Computed values

crystal, space group, case, method, result, experimental value
Cu6GaGe, "Pmm2, no. 25", -, DFT-r2SCAN, unscreened plasma energy of the conduction electrons 7.39 eV; lowest of the three principal unscreened plasma energies 6.81 eV; lowest plasmon energy ħω_pl 15.32 eV; plasmonic FOM (−Re ε/Im ε) at 633 nm 1.1; total solar absorptance of an opaque surface 26 %; T_lum (film thickness 10 nm) 41 %, -
Rb3Sr3IrO8, "R-3m, no. 166", -, DFT-r2SCAN, magnitude of the Sr quadrupole coupling constant 111 MHz; highest NQR transition frequency for Sr 17.7 MHz, -
ZrSn4S2Se8, "Cm, no. 8", "ultrathin sheet, layer count 1", SevenNet-0+D3(BJ) (machine-learned potential), cleavage energy E_cl 0.31 J m-2, -
K3ScCr2Se6, "C2/m, no. 12", -, DFT-r2SCAN, N_V (300 K) 4.2e+19 per cm³; valence-band separation E_v1 − E_v2 within the VBM spin channel 0.00 eV; energy distance to the opposite-spin VBM 0.10 eV, -
CdSn3O4, "Pmm2, no. 25", -, r2SCAN+rVV10, lowest zone-center optical phonon frequency (negative if imaginary) 75.25 1/cm, -
Ga4Al4Se7S, P3m1, -, PET-MAD-S 1.6+D3(BJ) (machine-learned potential), enthalpy of formation -0.77 eV atom⁻¹, -
hexagonal SrAl2O4, "P6_3, no. 173", "chlorine-on-oxygen substitution (ClO), Wyckoff 6c, x = 0.21, y = 0.42, z = 0.82", DD-RSH-CAM, trap level E_t − E_v (1+/1-) 6.59 eV; trap depth E_c − E_t (1+/1-) 1.60 eV, -
PdVTe4, Cm, -, r2SCAN+rVV10, electric field gradient (EFG) V_zz at palladium nuclei 0.74 ×10²¹ V/m²; η of the EFG at Pd 0.82; magnitude of the Pd quadrupole coupling constant 11.8 MHz; highest NQR transition frequency for Pd 3.20 MHz; electric field gradient (EFG) V_zz at vanadium nuclei 2.92 ×10²¹ V/m²; η of the EFG at V 0.13, -
chalcopyrite ZnGeP2, "I-42d, no. 122", -, DFT-r2SCAN, thermal expansion coefficient along the a axis at 300 K 7.1 ×10⁻⁶ K⁻¹; α_b (300 K) 7.1 ×10⁻⁶ K⁻¹; c-axis CTE at 300 K 4.9 ×10⁻⁶ K⁻¹, "linear thermal expansion coefficient 7.8 10⁻⁶/K (tetragonal, single crystal, along a), linear thermal expansion coefficient 5 10⁻⁶/K (tetragonal, single crystal, along c)"
Mg6Ag5Tl, Cmmm, -, "the bands' velocities (r2SCAN, with PBEsol's spin-orbit correction)", plasma energy ħω_p (r2SCAN) 6.50 eV, -
BaYCo4O7, Cmc21, -, r2SCAN+U, valence-band separation E_v1 − E_v2 within the VBM spin channel 0.00 eV, -
K2Co(CO3)2·4H2O, "P2_1/c, no. 14", -, r2SCAN+U+rVV10, shear modulus of elasticity 10.8 GPa; Young's modulus (Y) 29.3 GPa; Poisson ratio 0.35; theoretical density 2.39 g/cm³; hydrostatic bulk modulus 29.3 GPa; A^U 1.5, -